Simulation summary

1. BaTeP2O8 (space group C2/m): DFT-PBEsol cell volume (24 atoms) 357.2 Å³, volume per atom 14.88 Å³
2. Pd6ScSb (space group No. 123): SOGGA cell volume V 122.9 Å³, number of formula units Z 1, volume per atom 15.36 Å³
3. Ru5Ni2Si2Ge2 (space group P3m1): DFT (LDA) unit cell volume (11 atoms) 144.7 Å³
4. ScPoBr (space group No. 59): r2SCAN+rVV10 unit cell volume (6 atoms) 190.0 Å³
5. SnTi6Sb2 (space group No. 189): DFT-r2SCAN unit cell volume (Z = 1) 171.0 Å³
6. Ti2LuMg3N3O3 (space group No. 12): DFT-r2SCAN volume of the unit cell 246.2 Å³, number of atoms in the cell 24, volume per atom 10.26 Å³
7. Heusler SnNi2Hf: DFT (LDA) unit cell volume (16 atoms) 231.2 Å³
8. MoNbSi4 (space group No. 67): DFT-r2SCAN conventional cell volume 335.8 Å³, number of atoms in the cell 24, volume per atom 13.99 Å³